First-principles data

crystal	space group	system	theory	result
monoclinic BaAu<sub>2</sub>Zn<sub>3</sub>	C2/m, No. 12	-	r2SCAN meta-GGA	resistivity times mean free path along worst axis 58.6 ×10⁻¹⁶ Ω m²
triclinic BeB<sub>9</sub>O<sub>13</sub>(OH)<sub>3</sub>	P1, No. 1	-	r2SCAN meta-GGA	energy above competing phases 36 meV/atom
orthorhombic BaPt	Cmcm, No. 63	-	r2SCAN meta-GGA	bulk modulus 47 GPa
tetragonal TaNbSi<sub>2</sub>Sb<sub>2</sub>	P4mm, No. 99	-	r2SCAN meta-GGA	mean interband ε2 from 800 to 2500 nm 14
La2EuB2N4	Immm	-	r2SCAN meta-GGA	net magnetic moment 0.7 μB per atom
tetragonal Ti<sub>2</sub>Ni<sub>2</sub>Rh	P4/mbm, No. 127	-	r2SCAN meta-GGA	reflectance (450 nm) 59 %; reflectance (550 nm) 54 %; reflectance (633 nm) 51 %; reflectance (650 nm) 51 %
rhombohedral Ti<sub>6</sub>Ru<sub>6</sub>OsAl(10-11) surface	R-3, No. 148	-	r2SCAN meta-GGA	surface energy 3.0 J/m²
triclinic Al<sub>2</sub>NbVTe<sub>6</sub>	P1, No. 1	-	r2SCAN+rVV10	density 5.47 g/cm³; energy above competing phases 58 meV/atom; cohesive energy 3.92 eV/atom; states at Fermi level 0.21 per eV per atom
cubic Sc<sub>7</sub>Sb	Fm-3m, No. 225	-	r2SCAN meta-GGA	mean Bader charge (Sb) -2.25 e
hexagonal Ti<sub>4</sub>PbSn	P-6m2, No. 187	-	SevenNet-0 (machine-learned potential)	bulk modulus 105 GPa
tetragonal Nd<sub>4</sub>Re<sub>2</sub>O<sub>11</sub>	P4<sub>2</sub>/n, No. 86	-	r2SCAN meta-GGA	nearest neighbours (Re–O) 1.88 Å; nearest neighbours (Nd–O) 2.34 Å
K2PdBrCl3	Amm2	-	r2SCAN+rVV10 shifted to the HSE06 gap	calculated onset above band gap 1.09 eV; onset of direct absorption at 10 per μm 4.29 eV; direct absorption at 589 nm 0.00 per μm; efficiency of an ideal solar cell 0.5 μm thick by direct absorption 1.0 %
InGa8	I4/mmm	-	r2SCAN meta-GGA	reflectance (450 nm) 93 %; reflectance (550 nm) 92 %; reflectance (633 nm) 92 %; reflectance (650 nm) 92 %
trigonal Cs<sub>3</sub>Sb<sub>2</sub>Br<sub>3</sub>Cl<sub>6</sub>	P-3m1, No. 164	-	r2SCAN+rVV10	hole mass (in the ab plane) 1.3 m_e; hole mass (along c) 0.52 m_e
CaAuAl	P-62m	-	r2SCAN meta-GGA	quadrupole coupling size (Al) 1.96 MHz; highest NQR line (Al) 0.581 MHz
chalcopyrite BeSnP<sub>2</sub>	-	antisite Sn on the P sublattice	r2SCAN with HSE06 band edges	zero phonon line (hole capture at charge -1) 0.91 eV; relaxation energy (hole capture at charge -1) 0.17 eV; mean phonon energy (hole capture at charge -1) 53 meV; lower bound on the Huang Rhys factor (hole capture at charge -1) 3.2; classical barrier to nonradiative capture (hole capture at charge -1) 0.84 eV; emission peak if radiative (hole capture at charge -1) 0.75 eV